DFT results

NpCoB4 in P6/mmm by DFT-r2SCAN -> unit cell volume (6 atoms) 55.08 Å³, volume per atom 9.180 Å³
HfOS in P213 by DFT (LDA) -> volume of the unit cell 174.3 Å³, number of atoms in the cell 12
TiNi2Ga in P4/mmm by PET-OMat-S (machine-learned potential) -> unit cell volume (4 atoms) 52.17 Å³
LuYO3 in C2/m by DFT-r2SCAN -> unit cell volume (20 atoms) 263.3 Å³, volume per atom 13.16 Å³